DFT results

| Compound | Space group | System | Theory | Result |
|---|---|---|---|---|
| rhombohedral beta-copper(I) thiocyanate | - | - | r²SCAN | field gradient Vzz (Cu) -2.92 ×10²¹ V/m²; field gradient's asymmetry (Cu) 0.00; quadrupole coupling size (Cu) 15.6 MHz; highest NQR line (Cu) 7.78 MHz; field gradient Vzz (C) -2.53 ×10²¹ V/m²; field gradient's asymmetry (C) 0.00 |
| PdAl2F5 | P4/mmm | cell parameters taken from PdTl2F5 | OFR2 | density of states within about 0.2 eV of the Fermi level 0.066 states/eV per atom |